{"compound": "Sc5Ru4Au", "space_group": "P4/mmm", "method": "r²SCAN", "plasma frequency [eV]": 5.00, "rms electron group velocity at EF [×10⁵ m/s]": 5.83, "product of resistivity and mean free path [×10⁻¹⁶ Ω m²]": 12.4, "smallest principal plasma frequency [eV]": 4.45, "maximum Drude plasma frequency [eV]": 5.94, "ρλ along the most favorable axis [×10⁻¹⁶ Ω m²]": 9.87}
{"compound": "BaTiSe3", "space_group": "P63/mmc", "method": "HSE06 + SOC", "intrinsic σ/τ along the a axis at 300 K [×10¹⁸ per Ω m s]": 2.5, "intrinsic σ/τ along the a axis at 600 K [×10¹⁸ per Ω m s]": 6.7, "intrinsic σ/τ along the a axis at 900 K [×10¹⁸ per Ω m s]": 11, "σc/τ (undoped, 300 K) [×10¹⁸ per Ω m s]": 5.3, "σc/τ (undoped, 600 K) [×10¹⁸ per Ω m s]": 15, "σc/τ (undoped, 900 K) [×10¹⁸ per Ω m s]": 29}
{"compound": "C14H28N4O18S2V2", "space_group": "P-1", "method": "r²SCAN+rVV10", "mean Bader basin volume V_Bader of N [Å^3]": 10.7, "mean Bader basin volume V_Bader of H [Å^3]": 4.7, "mean Bader basin volume V_Bader of V [Å^3]": 7.6, "mean Bader basin volume V_Bader of C [Å^3]": 6.9, "mean Bader basin volume V_Bader of O [Å^3]": 16.1, "mean Bader basin volume V_Bader of S [Å^3]": 3.6}
{"compound": "MnRh5", "space_group": "Cmmm", "method": "r²SCAN", "bulk modulus K [GPa]": 230}
{"compound": "BeCu2GeSe4", "space_group": "I-42m", "method": "PET-OMAD-S (machine-learned potential)", "enthalpy of formation [eV per atom]": -0.36}
{"compound": "Rh2CuZn3", "space_group": "Cmmm", "method": "SevenNet-l3i5 (machine-learned potential)", "Hill shear modulus [GPa]": 39.74, "VRH Young's modulus [GPa]": 109.5, "polycrystalline Poisson's ratio ν (Hill average)": 0.378, "polycrystalline longitudinal sound velocity [km/s]": 4.629, "transverse elastic wave velocity in the polycrystal [km/s]": 2.050, "Debye temperature from elastic constants [K]": 288.4}
{"compound": "Ti5WAu2", "space_group": "P-4m2", "method": "r²SCAN", "density [g/cm^3]": 10.44, "average nearest-neighbor distance [angstrom]": 2.584, "lattice parameter along the a axis [angstrom]": 5.055, "unit cell dimension c [angstrom]": 5.088, "average of the 14 shortest interatomic distances from the W site [angstrom]": 2.935}
{"compound": "Ca3WO6", "space_group": "R-3", "system": "(01-12) surface, ending in CaO2 over Ca, from the bulk band edges", "method": "r²SCAN", "surface IP [eV]": 4.96}
{"compound": "RbPbTaS4", "space_group": "P21/m", "method": "r²SCAN+rVV10", "tantalum electric field gradient (Vzz) [×10²¹ V/m²]": -8.35, "EFG asymmetry parameter η at the Ta site": 0.54, "size of the Ta NMR quadrupolar coupling CQ [MHz]": 640, "highest Ta NQR frequency [MHz]": 133}
{"compound": "Li4RuH5", "space_group": "I4/m", "system": "(112) surface", "method": "r²SCAN", "E_vac − EF [eV]": 2.64}
{"compound": "(001) Ba2PbO3 surface", "space_group": "P-1", "method": "r²SCAN", "surface energy [J m⁻²]": 0.26}
{"compound": "La2ZnSi3", "space_group": "P-6m2", "method": "r²SCAN", "lightness (L*)": 77, "CIELAB red-green coordinate a*": 1, "CIELAB b* (+ yellow, − blue)": 1, "C*": 1}
{"compound": "I4/mmm Nd2O2Te(102) on Ibam SiS2(010)", "method": "r²SCAN+rVV10 with HSE06 band edges", "remark": "4f levels left out", "VBO (Nd2O2Te − SiS2) [eV]": 2.96, "CBO (Nd2O2Te − SiS2) [eV]": 1.26}
{"compound": "Sr2Sn(Se4)(OH)6·6H2O", "space_group": "P-1", "method": "r²SCAN+rVV10", "elastic shear modulus [GPa]": 13.9, "Young modulus [GPa]": 36.9, "Poisson's ratio (μ)": 0.32, "density [g/cm^3]": 3.33, "modulus of hydrostatic compression [GPa]": 34.0, "universal elastic anisotropy (AU)": 2.1}
{"compound": "BiInS3", "space_group": "P21/m", "system": "S_In center", "method": "DD-RSH-CAM", "(+/0) defect level above the top of the valence band [eV]": 1.03, "(+/0) defect level below the bottom of the conduction band [eV]": 1.05, "(0/-) defect level above the top of the valence band [eV]": 1.14, "(0/-) defect level below the bottom of the conduction band [eV]": 0.94}
{"compound": "Sr2Ag5Ga3", "space_group": "P-4m2", "method": "r²SCAN", "strontium electric field gradient (Vzz) [×10²¹ V/m²]": -1.58, "EFG asymmetry parameter η at the Sr site": 0.72, "size of the Sr NMR quadrupolar coupling CQ [MHz]": 11.6, "highest Sr NQR frequency [MHz]": 1.86}
{"compound": "Y6C2NSe3", "space_group": "C2/m", "method": "r²SCAN", "reflectance trough wavelength [nm]": 410, "minimum reflectance of the dip [%]": 23}
{"compound": "ScHfSb", "space_group": "P4/nmm", "system": "(001) surface, ending in Sc over Sb", "method": "r²SCAN", "tensile surface stress τ averaged over in-plane directions [N/m]": -0.4}
{"compound": "La3YTe6", "space_group": "R-3", "method": "r²SCAN+rVV10", "ΔE_hull [meV/atom]": 103, "cohesive energy [eV per atom]": 4.94, "density [g/cm^3]": 5.70, "E_form (SOC) [eV per atom]": -1.728}
{"compound": "Ta4GaC2", "space_group": "Cmcm", "method": "r²SCAN", "2p orbital population per C atom (occupied states)": 3.3, "occupied C 2p band center relative to the Fermi level [eV]": -4.90}
{"compound": "hexagonal barium dihydride", "system": "holes", "method": "HSE06 + SOC", "600 K Seebeck coefficient when doped to 1e+18 carriers per cubic centimeter [μV K⁻¹]": 519, "600 K Seebeck coefficient when doped to 1e+19 carriers per cubic centimeter [μV K⁻¹]": 322, "600 K Seebeck coefficient when doped to 1e+20 carriers per cubic centimeter [μV K⁻¹]": 138, "600 K Seebeck coefficient when doped to 1e+21 carriers per cubic centimeter [μV K⁻¹]": 45}
{"compound": "quartz (silicon(IV) oxide)", "space_group": "P3221", "system": "Ga_Si–Sn_Si pair", "method": "HSE06", "(0/-) defect level above the top of the valence band [eV]": 1.59, "(0/-) defect level below the bottom of the conduction band [eV]": 6.20}
{"compound": "AgZnVO4", "space_group": "I-4", "system": "electron transport", "method": "r²SCAN + SOC", "300 K Seebeck coefficient when doped to 1e+18 carriers per cubic centimeter [μV K⁻¹]": -554, "300 K Seebeck coefficient when doped to 1e+19 carriers per cubic centimeter [μV K⁻¹]": -357, "300 K Seebeck coefficient when doped to 1e+20 carriers per cubic centimeter [μV K⁻¹]": -172, "300 K Seebeck coefficient when doped to 1e+21 carriers per cubic centimeter [μV K⁻¹]": -55}
{"compound": "Co3Ni", "space_group": "P63/mmc", "system": "at 8 GPa", "method": "PBEsol+DMFT", "maximum long-time d-shell magnetic moment in the paramagnetic phase [Bohr magnetons]": 0.794, "highest instantaneous on-site magnetic moment of the d electrons [Bohr magnetons]": 1.601, "ratio of the quasiparticle effective mass to the band mass": 2.239}
{"compound": "C10H14N3O8P", "space_group": "P-1", "method": "r²SCAN+rVV10 shifted to the HSE06 gap", "E_onset (direct absorption, α = 1/μm) [eV]": 3.02, "calculated absorption onset energy minus bandgap [eV]": 0.00, "E_onset (direct absorption, α = 10/μm) [eV]": 3.06, "α at 589 nm (direct transitions only) [per μm]": 0.00, "η_max of an ideal 0.5 μm thick solar cell (direct transitions only) [%]": 4.3}
{"compound": "MnSe", "space_group": "P63/mmc", "system": "spins up-up-down-down", "method": "PBEsol+SOC", "electronic density of states near the Fermi level (within about 0.4 eV) [states/eV per atom]": 0.725, "maximum local spin moment [Bohr magnetons]": 3.666, "largest single-atom μ_orb (magnitude) [Bohr magnetons]": 0.024, "energy difference ΔE with respect to the FM-initialised solution [meV per Mn atom]": -38.86}
{"compound": "Rh2Cd5", "space_group": "Pbam", "method": "r²SCAN", "lightness (L*)": 71, "CIELAB red-green coordinate a*": 5, "CIELAB b* (+ yellow, − blue)": 5, "C*": 7}
{"compound": "NiFeO3", "space_group": "R3", "method": "r²SCAN+U", "C15 [GPa]": 3.2}
{"compound": "ZnWN2", "space_group": "P63/mmc", "system": "C_N center", "method": "HSE06", "(0/-) defect level above the top of the valence band [eV]": 0.01, "(0/-) defect level below the bottom of the conduction band [eV]": 0.95}
{"compound": "Tm3Ni6Si2", "space_group": "Im-3m", "method": "r²SCAN", "small-sphere absorption in water over the 400–700 nm range [μm²/μm³]": 19, "small-sphere absorption in water over the 700–1350 nm range [μm²/μm³]": 3.8}
{"compound": "Y3ScS6", "space_group": "R-3", "system": "at 300 K", "method": "r²SCAN", "lattice thermal conductivity κL in the a direction [W/m-K]": 5.4, "b-axis lattice thermal conductivity [W/m-K]": 5.4, "LTC along the c-axis [W/m-K]": 4.5}
{"compound": "Ti3WAl4", "space_group": "C2/m", "method": "BEEF-vdW", "enthalpy of formation [eV per atom]": -0.33}